| Formula | Symmetry | Method | Bulk modulus by the RPA [GPa] |
|---|---|---|---|
| ZrRh$_4$Ir | #123 | the RPA on the bulk modulus (on r2SCAN's orbitals) | 254 |
| Sc$_3$Ni$_2$Si$_3$ | #63 | the RPA on the bulk modulus (on r2SCAN's orbitals) | 131 |